Crystal; Space group; Theory; Result
Ti2CdC MAX phase; -; r2SCAN meta-GGA; volume of the conventional unit cell (8 atoms) 119.4 Å³
VPtTe4; No. 10; PET-OMat-S (machine-learned potential); "volume of the conventional unit cell 160.7 Å³; number of formula units Z 1"
MgNi2O4; No. 141; r²SCAN+U; "volume of the conventional unit cell 278.9 Å³; number of atoms in the cell 28; volume per atom 9.960 Å³"
Mg2Mo3O8; No. 160; r2SCAN meta-GGA; volume of the conventional unit cell (hexagonal axes, 39 atoms) 442.3 Å³
TaNi; No. 51; r2SCAN meta-GGA; "volume of the conventional unit cell (12 atoms) 168.3 Å³; volume per atom 14.03 Å³"
Ti3V3GeSi2; P-62m; DFT (PBEsol); "volume of the conventional unit cell (Z = 1) 129.1 Å³; volume per atom 14.34 Å³"
RbCdYBrCl5; P1; r2SCAN meta-GGA; "volume of the conventional unit cell 302.5 Å³; number of atoms in the cell 9; volume per atom 33.61 Å³"
SrSb3; No. 12; r2SCAN meta-GGA; "volume of the conventional unit cell (16 atoms) 547.5 Å³; volume per atom 34.22 Å³"
Tl4SeCl2; No. 122; r²SCAN+rVV10; "volume of the conventional unit cell 841.4 Å³; number of formula units Z 4"
ZrTiN2; No. 166; DFT (PBE); "volume of the conventional unit cell (hexagonal axes) 130.6 Å³; number of atoms in the cell 12; volume per atom 10.89 Å³"
CoNi2Ag3Sn6; Pm; r2SCAN meta-GGA; volume of the conventional unit cell (12 atoms) 234.2 Å³
defect chalcopyrite zinc selenogallate; No. 82; LAK; "volume of the conventional unit cell 354.6 Å³; number of atoms in the cell 14"
LaAgMgIn4; No. 123; PET-OMAD-S (machine-learned potential); "volume of the conventional unit cell 172.1 Å³; number of atoms in the cell 7"
dialuminum triselenide; No. 9; r2SCAN meta-GGA; "volume of the conventional unit cell 506.0 Å³; number of formula units Z 4; volume per atom 25.30 Å³"
Pd3Ga2; No. 62; DFT (PBE); "volume of the conventional unit cell 303.6 Å³; number of formula units Z 4"
SnCoGe; F-43m; DFT (PBEsol); "volume of the conventional unit cell (12 atoms) 202.4 Å³; volume per atom 16.87 Å³"
VWSi2C4; No. 156; MS-PBEl; "volume of the conventional unit cell 89.98 Å³; number of formula units Z 1"
W2Mo2SSe7; Pm; PBE+D3(BJ); "volume of the conventional unit cell 233.4 Å³; number of formula units Z 1; volume per atom 19.45 Å³"
Co2RhAl3; No. 65; r²SCAN+rVV10; "volume of the conventional unit cell 142.9 Å³; number of formula units Z 2"
tin(IV) oxide; No. 164; PBE+D3(BJ); "volume of the conventional unit cell (3 atoms) 40.82 Å³; volume per atom 13.61 Å³"
spinel cadmium thioindate; -; r²SCAN+rVV10; "volume of the conventional unit cell 1285 Å³; number of atoms in the cell 56"
Co2Pd; No. 139; PET-OMat-S (machine-learned potential); volume of the conventional unit cell (6 atoms) 74.72 Å³
Ag3Cd; No. 194; revPBE+D3(BJ); "volume of the conventional unit cell 137.6 Å³; number of atoms in the cell 8"
LaAgZn2; No. 225; MACE-MPA-0 (machine-learned potential); volume of the conventional unit cell (Z = 4) 345.3 Å³